Calculated properties

BiInSe3 (space group R3m)
functional: HSE06 + spin-orbit coupling
intrinsic electrical conductivity in the a direction divided by the relaxation time at room temperature: 5e-06 ×10¹⁸ per Ω m s
intrinsic electrical conductivity in the a direction divided by the relaxation time at 600 K: 0.0062 ×10¹⁸ per Ω m s
intrinsic electrical conductivity in the a direction divided by the relaxation time at 900 K: 0.092 ×10¹⁸ per Ω m s
intrinsic c-axis conductivity per unit relaxation time (σc/τ) at room temperature: 5.7e-06 ×10¹⁸ per Ω m s
intrinsic c-axis conductivity per unit relaxation time (σc/τ) at T = 600 K: 0.0056 ×10¹⁸ per Ω m s
intrinsic c-axis conductivity per unit relaxation time (σc/τ) at T = 900 K: 0.067 ×10¹⁸ per Ω m s

BiRe2O6 (space group C2/c)
functional: r²SCAN + spin-orbit coupling
remark: The undoped crystal's own electrons and holes change the coefficient by 10 μV/K or more up to 10²¹ per cm³ at 300 K, up to 10²¹ at 600 K and up to 10²¹ at 900 K, and the second set's often at heavier doping and lower temperature too. Those values, of which some even have their sign reversed, hang on the overlap, and on giving electrons and holes the same relaxation time. r2SCAN can close a real gap. HSE06 gives these bands no gap
undoped electrical conductivity over relaxation time along the third principal axis at room temperature: 12 ×10¹⁸ per Ω m s
undoped electrical conductivity over relaxation time along the third principal axis at 600 K: 11 ×10¹⁸ per Ω m s
undoped electrical conductivity over relaxation time along the third principal axis at 900 K: 11 ×10¹⁸ per Ω m s

NdSeF (space group P4/nmm)
functional: r²SCAN + spin-orbit coupling
intrinsic electrical conductivity in the a direction divided by the relaxation time at 600 K: 5.8e-05 ×10¹⁸ per Ω m s
intrinsic electrical conductivity in the a direction divided by the relaxation time at 900 K: 0.0049 ×10¹⁸ per Ω m s
intrinsic c-axis conductivity per unit relaxation time (σc/τ) at T = 600 K: 1.1e-05 ×10¹⁸ per Ω m s
intrinsic c-axis conductivity per unit relaxation time (σc/τ) at T = 900 K: 0.0010 ×10¹⁸ per Ω m s

CdSnSbAs (space group I212121)
functional: r²SCAN + spin-orbit coupling
remark: The undoped crystal's own electrons and holes change the coefficient by 10 μV/K or more up to 10¹⁹ per cm³ at 300 K, up to 10¹⁹ at 600 K and up to 10²⁰ at 900 K, and the second set's often at heavier doping and lower temperature too. Those values, of which some even have their sign reversed, hang on the gap, and on giving electrons and holes the same relaxation time. r2SCAN usually makes a gap too narrow. HSE06 gives these bands a gap of 0.01 eV
σ/τ (undoped, 300 K): 0.51 ×10¹⁸ per Ω m s
σ/τ (undoped, 600 K): 1.4 ×10¹⁸ per Ω m s
σ/τ (undoped, 900 K): 3.0 ×10¹⁸ per Ω m s

AgScCr2O8 (space group I-4m2)
functional: r²SCAN + spin-orbit coupling
remark: The undoped crystal's own electrons and holes change the coefficient by 10 μV/K or more up to 10¹⁸ per cm³ at 600 K and up to 10¹⁹ at 900 K, and the second set's often at heavier doping and lower temperature too. Those values, of which some even have their sign reversed, hang on the gap, and on giving electrons and holes the same relaxation time. r2SCAN usually makes a gap too narrow. HSE06 gives these bands a gap of 1.73 eV
σ/τ (undoped, 600 K): 0.0026 ×10¹⁸ per Ω m s
σ/τ (undoped, 900 K): 0.058 ×10¹⁸ per Ω m s

Rb2P3 (space group Fmmm)
functional: r²SCAN + spin-orbit coupling
remark: The undoped crystal's own electrons and holes change the coefficient by 10 μV/K or more up to 10¹⁸ per cm³ at 900 K, and the second set's often at heavier doping and lower temperature too. Those values hang on the gap, and on giving electrons and holes the same relaxation time. r2SCAN usually makes a gap too narrow. HSE06 gives these bands a gap of 1.35 eV
σ/τ (undoped, 600 K): 0.00033 ×10¹⁸ per Ω m s
σ/τ (undoped, 900 K): 0.013 ×10¹⁸ per Ω m s

half-Heusler NdPdBi
functional: hybrid DFT (HSE06)
σ/τ (undoped, 300 K): 0.0067 ×10¹⁸ per Ω m s
σ/τ (undoped, 600 K): 0.47 ×10¹⁸ per Ω m s
σ/τ (undoped, 900 K): 2.4 ×10¹⁸ per Ω m s

In2Sn3S7 (space group P21/m)
functional: HSE06 + spin-orbit coupling
σ/τ (undoped, best-conducting axis, 600 K): 0.00053 ×10¹⁸ per Ω m s
σ/τ (undoped, best-conducting axis, 900 K): 0.026 ×10¹⁸ per Ω m s
relaxation-time-normalized conductivity at 600 K (undoped, second-highest principal value): 0.00029 ×10¹⁸ per Ω m s
relaxation-time-normalized conductivity at 900 K (undoped, second-highest principal value): 0.011 ×10¹⁸ per Ω m s
undoped electrical conductivity over relaxation time along the third principal axis at 600 K: 0.00021 ×10¹⁸ per Ω m s
undoped electrical conductivity over relaxation time along the third principal axis at 900 K: 0.0077 ×10¹⁸ per Ω m s